Q: What does OFR2 give for hexagonal Ti4GaC2O (space group P-6m2)?
A: The formation enthalpy is -1.4 eV/atom.

Q: What does r2SCAN+rVV10 with HSE06 band edges give for O vacancy in antiperovskite Sr3SnO (space group Pm-3m) (in the growth that favours it most) (remark: further charges may be stable)?
A: The charge-state +1 formation energy (EF at the VB maximum) is 0.58 eV and the charge-state 0 formation energy (EF at the VB maximum) is 0.73 eV.

Task: estimate the r2SCAN+rVV10 result for the 119Sn Mössbauer spectrum of tetragonal Sc2SnTe (space group I41/amd).
Answer: tin isomer shift referenced to SnO2 or CaSnO3 1.91 mm/s, quadrupole splitting (QS) at the Sn site 0.16 mm/s, tin electric field gradient (Vzz) -1.88 ×10²¹ V/m² and electric field gradient asymmetry η at the tin nucleus 0.00

Task: estimate the r2SCAN meta-GGA result for tetragonal CaLaAlO4 (space group I4mm).
Answer: refractive index for light polarized perpendicular to the c axis 1.988 and nc 2.010